DFT results

formula	space group	case	method	result
tetragonal LiAcPt₂In	No. 119	-	r²SCAN	ε_1 at 633 nm -4.5; imaginary part of the dielectric function at 633 nm 10
Ca5(BO3)3F	Cm	Be on B's site, site 4b at 0.42 0.3 0.05	r2SCAN with HSE06 band edges	ZPL energy for electron capture by the 0 charge state 4.74 eV; structural relaxation energy after a defect of charge 0 captures an electron 1.78 eV; mean phonon energy of the q → q − 1 electron-capture transition with q = 0 71 meV; lower bound on the HR factor for electron capture at charge 0 25.2; peak emission energy E_em for electron capture at charge 0 (if radiative) 2.96 eV